r2SCAN+U gives MgV2O2F6 [P1] (remark: without LO-TO splitting) a highest zone-center phonon frequency of 935 cm⁻¹.
hybrid DFT (HSE06) gives IrLaCa2Sr [P4/mmm, tetragonal] (remark: without LO-TO splitting) a highest zone-center phonon frequency of 198 cm⁻¹.
DFT (r2SCAN) predicts that Sn2Zn3O7 [Cmc21, orthorhombic] (remark: without LO-TO splitting) has a highest zone-center phonon frequency of 691 cm⁻¹.
PET-OMAD-S (machine-learned potential) gives AgScBaTe3 [Cmcm, orthorhombic] (remark: without LO-TO splitting) a highest zone-center phonon frequency of 198 cm⁻¹.